With Boltzmann equation in PET-OMat, on a structure that the potential relaxed and DFT didn't, we obtain for Mg8Ni3Mn2O13 (P-1) (temperature: 300) (remark: without scattering by spins) an average κL at 300 K (MLIP, BTE) of 9.60 W m⁻¹ K⁻¹, a largest principal value of the lattice thermal conductivity tensor at 300 K (machine learning interatomic potential, phonon BTE) of 10.24 W m⁻¹ K⁻¹, a Boltzmann-transport lattice thermal conductivity κl along the poorest-conducting direction at 300 K from a machine-learned force field of 8.43 W m⁻¹ K⁻¹, a ratio of largest to smallest principal lattice thermal conductivity at 300 K from the phonon Boltzmann equation with a machine-learnt potential of 1.21, an average lattice thermal conductivity without isotope scattering at 300 K from the Boltzmann transport equation with a machine-learned interatomic potential of 9.75 W m⁻¹ K⁻¹ and a MLIP lattice thermal conductivity in the a direction at 300 K from the phonon BTE of 10.17 W m⁻¹ K⁻¹.
Calculations on cubic CsCuTeSe3 (P213) (temperature: 300) with Boltzmann equation in PET-MAD, on a structure that the potential relaxed and DFT didn't yield an average κL at 300 K (MLIP, BTE) of 0.18 W m⁻¹ K⁻¹, a largest principal value of the lattice thermal conductivity tensor at 300 K (machine learning interatomic potential, phonon BTE) of 0.18 W m⁻¹ K⁻¹, a Boltzmann-transport lattice thermal conductivity κl along the poorest-conducting direction at 300 K from a machine-learned force field of 0.18 W m⁻¹ K⁻¹, a ratio of largest to smallest principal lattice thermal conductivity at 300 K from the phonon Boltzmann equation with a machine-learnt potential of 1.00, an average lattice thermal conductivity without isotope scattering at 300 K from the Boltzmann transport equation with a machine-learned interatomic potential of 0.18 W m⁻¹ K⁻¹ and a mean relative phonon linewidth at 300 K (BTE, machine-learning potential) of 7.71 %.